{"formula": "MoTl2Br6", "sg": "I4/m", "xc": "r²SCAN+U+rVV10", "shear modulus [GPa]": 7.2, "Young's modulus [GPa]": 19.4, "Poisson ratio": 0.35, "density [g/cm³]": 6.00, "hydrostatic bulk modulus [GPa]": 22.1, "universal anisotropy index": 1.8}
{"formula": "TaTe4", "sg": "P4/mcc", "xc": "r²SCAN+rVV10", "shear modulus [GPa]": 24.5, "Young's modulus [GPa]": 61.6, "Poisson ratio": 0.26, "density [g/cm³]": 7.80, "hydrostatic bulk modulus [GPa]": 42.6, "universal anisotropy index": 1.1}
{"formula": "Co2HfY2", "sg": "Immm", "xc": "DFT-r2SCAN", "shear modulus [GPa]": 32.7, "Young's modulus [GPa]": 85.9, "Poisson ratio": 0.31, "density [g/cm³]": 7.71, "hydrostatic bulk modulus [GPa]": 76.4, "universal anisotropy index": 0.88}
{"formula": "Sc6Os6Ga17", "sg": "Fm-3m", "xc": "DFT-r2SCAN", "shear modulus [GPa]": 69, "Young's modulus [GPa]": 173}
{"formula": "Ti2ZrN", "sg": "Cmmm", "xc": "DFT-r2SCAN", "shear modulus [GPa]": 96.2, "Young's modulus [GPa]": 237, "Poisson ratio": 0.23, "density [g/cm³]": 5.51, "hydrostatic bulk modulus [GPa]": 148, "universal anisotropy index": 0.45}
{"formula": "Mn7O12", "sg": "Im-3", "xc": "r²SCAN+U", "shear modulus [GPa]": 89.9, "Young's modulus [GPa]": 236, "Poisson ratio": 0.31, "density [g/cm³]": 5.03, "hydrostatic bulk modulus [GPa]": 207, "universal anisotropy index": 0.00}
{"formula": "Mn4As6S3", "sg": "R3m", "xc": "DFT-r2SCAN", "shear modulus [GPa]": 27.1, "Young's modulus [GPa]": 68.8, "Poisson ratio": 0.27, "density [g/cm³]": 4.98, "hydrostatic bulk modulus [GPa]": 49.8, "universal anisotropy index": 0.29}
{"formula": "InSiTe3", "sg": "R-3", "xc": "r²SCAN+rVV10", "shear modulus [GPa]": 15, "Young's modulus [GPa]": 39}
{"formula": "MgSrBaTe3", "sg": "Pnma", "xc": "r²SCAN+rVV10", "shear modulus [GPa]": 18.0, "Young's modulus [GPa]": 45.8, "Poisson ratio": 0.27, "density [g/cm³]": 4.95, "hydrostatic bulk modulus [GPa]": 32.7, "universal anisotropy index": 0.74}
{"formula": "TiLaSbO6", "sg": "P312", "xc": "DFT-r2SCAN", "shear modulus [GPa]": 56.6, "Young's modulus [GPa]": 150, "Poisson ratio": 0.33, "density [g/cm³]": 5.48, "hydrostatic bulk modulus [GPa]": 140, "universal anisotropy index": 1.0}
{"formula": "double perovskite MoNiBa2O6", "xc": "r²SCAN+rVV10", "shear modulus [GPa]": 80, "Young's modulus [GPa]": 204}
{"formula": "GaMn7Na32O32", "sg": "P1", "xc": "r²SCAN+U", "shear modulus [GPa]": 28, "Young's modulus [GPa]": 72}
{"formula": "ScTbSe2", "sg": "Fd-3m", "xc": "DFT-r2SCAN", "shear modulus [GPa]": 39, "Young's modulus [GPa]": 101}
{"formula": "ZnYSi", "sg": "P6_3/mmc", "xc": "DFT-r2SCAN", "shear modulus [GPa]": 67.6, "Young's modulus [GPa]": 163, "Poisson ratio": 0.20, "density [g/cm³]": 5.17, "hydrostatic bulk modulus [GPa]": 89.2, "universal anisotropy index": 0.31}
{"formula": "WVLiS4", "sg": "Pmma", "xc": "r²SCAN+rVV10", "shear modulus [GPa]": 50, "Young's modulus [GPa]": 122}
{"formula": "Cu2GeTe3", "sg": "Imm2", "xc": "DFT-r2SCAN", "shear modulus [GPa]": 25, "Young's modulus [GPa]": 66}
{"formula": "Sc2NiSn", "sg": "P21/m", "xc": "DFT-r2SCAN", "shear modulus [GPa]": 38.0, "Young's modulus [GPa]": 99.3, "Poisson ratio": 0.31, "density [g/cm³]": 5.67, "hydrostatic bulk modulus [GPa]": 79.5, "universal anisotropy index": 3.3}
{"formula": "TaNb6Al", "sg": "Pm-3", "xc": "DFT-r2SCAN", "shear modulus [GPa]": 67.0, "Young's modulus [GPa]": 178, "Poisson ratio": 0.33, "density [g/cm³]": 8.88, "hydrostatic bulk modulus [GPa]": 175, "universal anisotropy index": 0.01}
{"formula": "AgCu2Ca5", "sg": "I4/mcm", "xc": "DFT-r2SCAN", "shear modulus [GPa]": 14.8, "Young's modulus [GPa]": 38.6, "Poisson ratio": 0.30, "density [g/cm³]": 3.26, "hydrostatic bulk modulus [GPa]": 32.6, "universal anisotropy index": 0.20}
{"formula": "CuPdYGe2", "sg": "I-4m2", "xc": "DFT-r2SCAN", "shear modulus [GPa]": 48.8, "Young's modulus [GPa]": 129, "Poisson ratio": 0.32, "density [g/cm³]": 7.69, "hydrostatic bulk modulus [GPa]": 117, "universal anisotropy index": 0.21}
{"formula": "Y4GePS2", "sg": "P2/m", "xc": "DFT-r2SCAN", "shear modulus [GPa]": 58.4, "Young's modulus [GPa]": 142, "Poisson ratio": 0.22, "density [g/cm³]": 4.75, "hydrostatic bulk modulus [GPa]": 84.3, "universal anisotropy index": 0.41}
{"formula": "ScMgZr2", "sg": "P4mm", "xc": "DFT-r2SCAN", "shear modulus [GPa]": 29.0, "Young's modulus [GPa]": 75.9, "Poisson ratio": 0.31, "density [g/cm³]": 4.48, "hydrostatic bulk modulus [GPa]": 66.6, "universal anisotropy index": 2.4}
{"formula": "SnZr6Mg", "sg": "P-6m2", "xc": "DFT-PBEsol", "shear modulus [GPa]": 46, "Young's modulus [GPa]": 120}
{"formula": "C22H34MnN6O12", "sg": "P-1", "xc": "r²SCAN+rVV10", "shear modulus [GPa]": 9.1, "Young's modulus [GPa]": 24.0, "Poisson ratio": 0.32, "density [g/cm³]": 1.62, "hydrostatic bulk modulus [GPa]": 20.6, "universal anisotropy index": 1.6}
{"formula": "PrCo2P2", "sg": "I4/mmm", "xc": "DFT-r2SCAN", "shear modulus [GPa]": 66.1, "Young's modulus [GPa]": 166, "Poisson ratio": 0.25, "density [g/cm³]": 6.91, "hydrostatic bulk modulus [GPa]": 96.8, "universal anisotropy index": 3.0}
{"formula": "PtRhMoV", "sg": "Pmmm", "xc": "DFT-r2SCAN", "shear modulus [GPa]": 151, "Young's modulus [GPa]": 384, "Poisson ratio": 0.27, "density [g/cm³]": 13, "hydrostatic bulk modulus [GPa]": 277, "universal anisotropy index": 0.85}
{"formula": "Ru2TiY", "sg": "P4/mmm", "xc": "DFT-r2SCAN", "shear modulus [GPa]": 67.1, "Young's modulus [GPa]": 177, "Poisson ratio": 0.32, "density [g/cm³]": 8.35, "hydrostatic bulk modulus [GPa]": 162, "universal anisotropy index": 0.60}
{"formula": "C6H6BFO2", "sg": "P2_1/c", "xc": "r²SCAN+rVV10", "shear modulus [GPa]": 8.2, "Young's modulus [GPa]": 20.9, "Poisson ratio": 0.27, "density [g/cm³]": 1.59, "hydrostatic bulk modulus [GPa]": 12.9, "universal anisotropy index": 4.3}
{"formula": "NiZr3", "sg": "Cmcm", "xc": "DFT-r2SCAN", "shear modulus [GPa]": 35.6, "Young's modulus [GPa]": 96.2, "Poisson ratio": 0.35, "density [g/cm³]": 6.93, "hydrostatic bulk modulus [GPa]": 106, "universal anisotropy index": 0.21}
{"formula": "C10H9ClN4S", "sg": "P-1", "xc": "r²SCAN+rVV10", "shear modulus [GPa]": 4.0, "Young's modulus [GPa]": 10.8, "Poisson ratio": 0.34, "density [g/cm³]": 1.54, "hydrostatic bulk modulus [GPa]": 9.6, "universal anisotropy index": 8.5}
{"formula": "ZrInBa2O6", "sg": "Fm-3m", "xc": "DFT-r2SCAN", "shear modulus [GPa]": 68.0, "Young's modulus [GPa]": 174, "Poisson ratio": 0.28, "density [g/cm³]": 6.35, "hydrostatic bulk modulus [GPa]": 130, "universal anisotropy index": 0.13}
{"formula": "BaCuGa3", "sg": "I4mm", "xc": "DFT-r2SCAN", "shear modulus [GPa]": 35.4, "Young's modulus [GPa]": 88.3, "Poisson ratio": 0.25, "density [g/cm³]": 6.40, "hydrostatic bulk modulus [GPa]": 58.2, "universal anisotropy index": 0.63}